DFT results

Task: estimate the MACE-MPA-0 (machine-learned potential) result for Hf4Ru5Li (P4/mmm).
Answer: unit cell volume 162.6 Å³, number of formula units Z 1 and volume per atom 16.26 Å³

Q: What does r2SCAN+U give for CoPdZrO6 (P2/c)?
A: The volume of the conventional unit cell (18 atoms) is 203.2 Å³.